Simulation summary

With DFT-r2SCAN, we obtain for TaNb2MoCo2 (space group No. 42) a bare plasma frequency ωpl of 3.07 eV, a Fermi velocity vF (rms) of 2.59 ×10⁵ m/s, a ρλ of 14.4 ×10⁻¹⁶ Ω m², an ωp,min of 2.90 eV, a largest intraband plasma frequency of 3.24 eV and a ρλ along the most favorable axis of 13.2 ×10⁻¹⁶ Ω m².
Calculations on manganese replacing silicon in SiSe2 (silicon diselenide) (space group No. 140) (in the growth that favours it most) with r2SCAN+rVV10 with HSE06 band edges (remark: further charges may be stable) yield a defect formation energy at the valence band maximum (q = 0) of 1.25 eV, a defect formation energy at the valence band maximum (q = -1) of 2.34 eV and a defect formation energy at the valence band maximum (q = -2) of 4.73 eV.